Q: What does DFT (r2SCAN) give for SrAl3(BO3)4 (R32)?
A: The heat of formation is -2.87 eV/atom.

Q: What does hybrid DFT (HSE06) give for a (4 0 -1)-oriented surface of NiCr2Se4 (C2/m) (terminated by Se over Cr, Se and Ni, from the bulk band edges)?
A: The conduction band minimum below the vacuum level is 5.06 eV.

Q: What does DFT (r2SCAN) give for La3Ge3Si2 (Cmcm)?
A: The unscreened free-carrier plasma energy ħω_p is 2.94 eV, the lowest bare plasma energy over all polarisations is 2.03 eV, the lowest bulk plasmon energy is 13.74 eV, the −ε′/ε″ (633 nm) is 0.21, the solar absorptance of an opaque sample is 42 % and the daylight transmission at 10 nm thickness is 29 %.

Q: What does r2SCAN+rVV10 with HSE06 band edges give for a Mg_{Bi} center in bismuth selenide (C2/m) (4i site at (0.23, 0, 0.7))?
A: The (+/-) CTL above the VBM is 0.56 eV and the (+/-) CTL below the CBM is 0.28 eV.